| Formula | Symmetry | System | Theory | Remark | Result |
|---|---|---|---|---|---|
| Rb3Au3As2 | R-3m, no. 166 | - | DFT (r2SCAN) | - | magnetic moment 0.00 Bohr magnetons per atom |
| Ba2NdAlO5 | P21, no. 4 | - | hybrid DFT (HSE06) | - | calculated density 5.74 g/cm^3; E_hull (compound itself excluded from the hull) 13 meV atom⁻¹ |
| V5O4(PO4)2 | P-1, no. 2 | - | r2SCAN+rVV10 | - | magnetic moment 0.00 Bohr magnetons per atom |
| CaAg5P | P4/nmm | compare: mixture | LDA against the same mixture | - | energy above the competing phase assemblage in the local-density approximation 52 meV atom⁻¹ |
| Na14F13 | Fm-3m | - | r2SCAN with independent particles and HSE06's gap, at 589 nm | - | refractive-index anisotropy Δn at 589 nm (when below the direct energy gap) 0.000 |
| Mn2FeAsO6 | R3, no. 146 | - | PBE0 | - | maximum atomic magnetic moment μ_max 4.16 μ_B; magnetisation μ_0M 0.55 T; energy by which FM order is favored over the best competing order -89 meV per magnetic atom |
| KBa2CuO2Cl3 | P4/mmm | - | DFT (r2SCAN) | - | formation energy from the elements -2.28 eV/atom |
| Ca2Au6Zn11 | R-3m | - | DFT (r2SCAN) | - | calculated density 10.23 g/cm^3; E_hull (compound itself excluded from the hull) 8 meV atom⁻¹; atomization energy per atom 2.51 eV/atom; electronic DOS g(E_F) 0.34 per eV per atom |
| ilmenite-type NiMnO3 | R-3 | start: HSE06 | spin-polarised G0W0@HSE06 (with PBE+U's spin-orbit coupling added) | - | fundamental gap from one-shot GW on top of HSE06 including spin–orbit effects 3.49 eV; CBM spin splitting (G0W0+SOC, HSE06 starting point) 0.22 eV; energy of the lowest unoccupied d state above the CBM (G0W0 on HSE06, with SOC) 0.00 eV |
| CuFeO(PO4) | C2/c, no. 15 | species: H2O | DFT (r2SCAN) | - | energy released on H2O uptake 0.65 eV per molecule; relative mass taken up as H2O in the first step 15.6 % |
| Rb3PdH5 | P4/mbm | - | DFT (PBE) | - | theoretical smallest valence-to-conduction band separation at the same k-point 2.75 eV |
| CuCrBr4 | P2/m, no. 10 | Te on the Br site (next to 1 Cr and 2 Cu), site fraction 1/16 | MACE-MPA-0 (machine-learned potential) | doubtful: it includes the strain energy of another functional's geometry | energy of substitution 1.15 eV |